Simulation summary

| formula | symmetry | system | theory | remark | defect formation enthalpy ΔHf [eV] |
|---|---|---|---|---|---|
| tetragonal La2Pt3Zn4In | P-4m2 | neutral Pt-on-Zn antisite (site 2 of 3), 30-atom cell, μi = μi(pure element) | PET-MAD-S 1.6 (machine-learned potential) | - | 0.10 |
| monoclinic Ba2Pt6SnGe | C2/m | neutral Pt self-interstitial, 30-atom cell, μi = μi(pure element) | SOGGA | doubtful: it includes the strain energy of another functional's geometry | 0.29 |
| orthorhombic BiSF | Pnma | neutral H interstitial, 24-atom cell, μi = μi(pure element) | HSE06+D3(BJ) | doubtful: it includes the strain energy of another functional's geometry | 1.61 |
| orthorhombic ZnV2O6 | Amm2 | neutral Zn-on-vanadium antisite (7-fold site), 36-atom cell, μi = μi(pure element) | PBEsol | - | 9.55 |
| Cd3Zn3SSe5 | P1 | neutral S interstitial, 24-atom cell, from the pure elements | r²SCAN | - | 1.57 |
| monoclinic SrAs3 | C2/m | neutral missing As atom, Wyckoff 8j, x = 0.14, y = 0.23, z = 0.81, arsenic-rich growth | r²SCAN+rVV10 | - | 1.16 |
| monoclinic In4Ga3BP8 | P2 | neutral missing In atom (site 2 of 4), 32-atom cell, μi = μi(pure element) | r²SCAN | - | 4.13 |
| Ca2Pt3CuAl4 | P-4m2 | neutral Ca-on-Pt antisite (5-fold site), 30-atom cell, from the pure elements | PBEsol | doubtful: it relaxed to a cell whose proportions differ from the given one's by over 8% | 4.02 |
| orthorhombic ordered Ta0.125Nb0.875P | Amm2 | neutral missing Nb atom (site 3 of 5), 32-atom cell, μi = μi(pure element) | SevenNet-l3i5+D3(BJ) (machine-learned potential) | - | 3.65 |
| monoclinic Hf2Ti6C5 | Cm | neutral missing Ti atom (site 3 of 4), 26-atom cell, μi = μi(pure element) | PET-OMat-S (machine-learned potential) | - | 5.53 |
| triclinic La2ScFeO6 | P-1 | neutral Li interstitial, 30-atom cell, μi = μi(pure element) | r²SCAN | not the ground state; doubtful: it includes the strain energy of another functional's geometry | 1.16 |
| trigonal Pt5NiAl9 | P3m1 | neutral missing Al atom (site 1 of 9), 45-atom cell, μi = μi(pure element) | PET-OMAD-S (machine-learned potential) | - | 2.24 |
| β-TeO2 | Pbca | neutral missing O atom, O-rich chemical potential, lattice site 8c, frac. coords. [0.02, 0.21, 0.33] | r²SCAN+rVV10 | - | 3.03 |
| trigonal Cd2Zn4S3Se3 | P3m1 | neutral missing S atom (site 3 of 3), 48-atom cell, μi = μi(pure element) | PBEsol | - | 3.59 |
| alpha-Cu2P2O7 | - | neutral missing P atom, P-rich limit | r²SCAN | - | 11.01 |
| tetragonal Gd3InSi | I4/mcm | neutral missing In atom, In-rich limit | r²SCAN | - | 2.09 |